First-principles data

- ZrTiSe2S2 [P2/m, #10]: DFT-LDA DOS within ~0.2 eV of E_F 0.112 states/eV per atom
- Cu6IO8Br [Fm-3m, #225]: r2SCAN meta-GGA electron DOS effective mass 4.9 m_e, conduction band effective density of states N_c at 300 K 2.8e+20 per cm³, splitting between the lowest CB and the next like-spin CB 0.24 eV, effective mass of holes 1.8 m_e, hole DOS mass m_dh 1.9 m_e, VB effective density of states at 300 K 6.5e+19 per cm³